Calculated properties

formula & space group & method & result \\
\hline
NiSc2O5 & No. 63 & r²SCAN+U & unit cell volume (Z = 4) 382.7 Å³ \\
Sc3TiBi2P2 & No. 156 & hybrid DFT (HSE06) & cell volume V (Z = 1) 169.9 Å³ \\
Zr6C5N & No. 12 & DFT (r2SCAN) & cell volume (Z = 2) 309.8 Å³ \\
MgTi2Ta2N5 & R-3m & DFT (r2SCAN) & volume of the conventional unit cell (hexagonal axes, 30 atoms) 300.3 Å³ \\